## AuSn with Pd substituted for 5 of the 10 Au atoms and Zn for 1 of the 10 Sn atoms
DFT (r2SCAN) results
ΔV/V on formation from the elements: -1.47 %
ΔH_f: -0.3728 eV/atom
reaction energy for formation from competing phases: 0.0139 eV/atom

## Fe3Sn2 phase
DFT (r2SCAN) results
ΔV/V on formation from the elements: -9.06 %
ΔH_f: 9.85 kJ/mol
reaction energy for formation from competing phases: 10.0 kJ/mol

## Ni3In phase
DFT (r2SCAN) results
ΔV/V on formation from the elements: -12.37 %
ΔH_f: -22.24 kJ/mol
reaction energy for formation from competing phases: 20.68 kJ/mol

## Cu3Sn with Ag on 9 of 30 Cu sites and Ga on 1 of 10 Sn sites
DFT (r2SCAN) results
remark: it fails the test of stability
ΔV/V on formation from the elements: -7.07 %
ΔH_f: 0.0221 eV/atom
reaction energy for formation from competing phases: 0.055 eV/atom

## CoSn with Cu on 2 of 12 Co sites
DFT (r2SCAN) results
ΔV/V on formation from the elements: -11.51 %
ΔH_f: -0.0179 eV/atom
reaction energy for formation from competing phases: 0.0008 eV/atom

## NiBi2
DFT (r2SCAN) results
ΔV/V on formation from the elements: -14.1 %
ΔH_f: 6.12 kJ/mol
reaction energy for formation from competing phases: 6.0 kJ/mol
Young's modulus: 49.9 GPa
bulk modulus B: 43 GPa
isotropic shear modulus G: 19 GPa

## Zn-substituted Ni5Al3 (1 of 9 Al sites)
DFT (r2SCAN) results
ΔV/V on formation from the elements: -9.35 %
ΔH_f: -0.527 eV/atom
reaction energy for formation from competing phases: -0.0042 eV/atom

## PtSn with Co on 5 of 10 Pt sites and Al on 4 of 10 Sn sites
DFT (r2SCAN) results
remark: it fails the test of stability
ΔV/V on formation from the elements: -4.64 %
ΔH_f: -0.3591 eV/atom
reaction energy for formation from competing phases: 0.2082 eV/atom